Calculated properties

* Sc2Pb (P63/mmc): r²SCAN volume of the unit cell (Z = 2) 140.2 Å³
* Sn2SiGeO8 (I-4): rigid-ion Morse (force field) volume of the conventional unit cell (24 atoms) 251.8 Å³